formula & space group & system & theory & remark & result \\
\hline
CuAlCl4 & P-42c & interstitial Cl, in the growth that favours it most & r2SCAN with HSE06 band edges & further charges may be stable & defect formation energy of the 0 charge state for E$_F$ at the valence band edge 1.07 eV; defect formation energy of the -1 charge state for E$_F$ at the valence band edge 3.16 eV \\
ordered In$_{0.8}$Al$_{0.2}$P$_{0.8}$Sb$_{0.2}$ & Imm2 & under uniaxial strain of +0.75% in the [010] direction & HSE06 & - & a 4.197 Å; length of lattice vector b 4.229 Å; unit-cell parameter c 29.58 Å; mass per unit volume 4.629 g cm⁻³; average nearest-neighbor distance ⟨d$_{NN}$⟩ 2.544 Å; minimum first-shell distance around P 2.430 Å \\